Calculated properties

MgSr$_2$SbAs [No. 36] by r2SCAN+rVV10 → G 25.5 GPa, E 63.3 GPa, ν 0.24, mass per unit volume 4.22 g cm⁻³, hydrostatic bulk modulus 40.1 GPa, universal elastic anisotropy (A$_U$) 0.36
Cu$_4$YSi$_3$ [No. 123] by r2SCAN meta-GGA → G 64.6 GPa, E 166 GPa, ν 0.28, mass per unit volume 5.96 g cm⁻³, hydrostatic bulk modulus 126 GPa, universal elastic anisotropy (A$_U$) 0.15
CuAgB$_2$Se$_4$ [No. 17] by r2SCAN meta-GGA → G 34 GPa, E 91 GPa
ordered CdSiAs$_{0.5}$P$_{1.5}$ [No. 5] by r2SCAN meta-GGA → G 40.4 GPa, E 104 GPa, ν 0.28, mass per unit volume 4.26 g cm⁻³, hydrostatic bulk modulus 79.0 GPa, universal elastic anisotropy (A$_U$) 0.73
RbC$_3$O$_3$ [No. 12] by r2SCAN meta-GGA → G 9.4 GPa, E 25.1 GPa, ν 0.33, mass per unit volume 2.88 g cm⁻³, hydrostatic bulk modulus 19.6 GPa, universal elastic anisotropy (A$_U$) 6.7
SnAl$_2$Ag$_2$S$_6$ [No. 12] by r2SCAN meta-GGA → G 15.6 GPa, E 41.0 GPa, ν 0.31, mass per unit volume 3.98 g cm⁻³, hydrostatic bulk modulus 14.0 GPa, universal elastic anisotropy (A$_U$) 87
TaAgZn2 [P4/mmm] by r2SCAN meta-GGA → G 57.0 GPa, E 150 GPa, ν 0.32, mass per unit volume 11.2 g cm⁻³, hydrostatic bulk modulus 135 GPa, universal elastic anisotropy (A$_U$) 1.5
Au$_2$MgSc [No. 225] by r2SCAN meta-GGA → G 38 GPa, E 103 GPa
Sn$_2$Ga$_2$Ca$_3$ [No. 71] by r2SCAN meta-GGA → G 30 GPa, E 74 GPa
β-Mn2V2O7 [C2/m] by r2SCAN+U → G 34 GPa, E 92 GPa
LiZr3Co3SnBi2 [P3m1] by r2SCAN+rVV10 → G 76 GPa, E 191 GPa
RhGa4Al [I4/mcm] by r2SCAN meta-GGA → G 31.9 GPa, E 86.7 GPa, ν 0.36, mass per unit volume 6.87 g cm⁻³, hydrostatic bulk modulus 99.0 GPa, universal elastic anisotropy (A$_U$) 2.2
Ga$_2$Mn$_5$Si [No. 139] by r2SCAN meta-GGA → G 85.1 GPa, E 209 GPa, ν 0.23, mass per unit volume 7.17 g cm⁻³, hydrostatic bulk modulus 126 GPa, universal elastic anisotropy (A$_U$) 0.57
bandylite (CuBO$_4$H$_4$Cl) by r2SCAN meta-GGA → G 23.3 GPa, E 59.7 GPa, ν 0.28, mass per unit volume 2.77 g cm⁻³, hydrostatic bulk modulus 34.8 GPa, universal elastic anisotropy (A$_U$) 5.3 [measured: density = 2.81 g/cm³ (bandylite)]
Al$_4$TiC$_4$ [No. 164] by r2SCAN meta-GGA → G 127 GPa, E 312 GPa
GaRu$_5$Ge$_4$ [No. 123] by r2SCAN meta-GGA → G 66.0 GPa, E 181 GPa, ν 0.37, mass per unit volume 10.6 g cm⁻³, hydrostatic bulk modulus 232 GPa, universal elastic anisotropy (A$_U$) 2.8
ZnFeO2 [Fdd2] by r2SCAN+U → G 27 GPa, E 76 GPa
VMg$_4$O$_5$ [No. 139] by r2SCAN meta-GGA → G 129 GPa, E 310 GPa
Sr$_5$O$_4$ [No. 87] by r2SCAN meta-GGA → G 44.4 GPa, E 109 GPa, ν 0.23, mass per unit volume 4.60 g cm⁻³, hydrostatic bulk modulus 67.5 GPa, universal elastic anisotropy (A$_U$) 0.06
Ge$_9$O$_3$N$_{10}$ [No. 11] by r2SCAN meta-GGA → G 52 GPa, E 133 GPa
Ni$_7$Mg$_3$B$_2$ [No. 166] by r2SCAN meta-GGA → G 70.3 GPa, E 182 GPa, ν 0.29, mass per unit volume 6.02 g cm⁻³, hydrostatic bulk modulus 146 GPa, universal elastic anisotropy (A$_U$) 0.21
In$_{15}$Se$_{14}$ [No. 148] by r2SCAN+rVV10 → G 10 GPa, E 24 GPa
orthorhombic PtPbO2 [Pccm] by r2SCAN+rVV10 → G 24 GPa, E 67 GPa
Sc$_6$GeP$_2$Se$_3$ [No. 12] by r2SCAN meta-GGA → G 61.0 GPa, E 149 GPa, ν 0.22, mass per unit volume 4.43 g cm⁻³, hydrostatic bulk modulus 89.7 GPa, universal elastic anisotropy (A$_U$) 0.34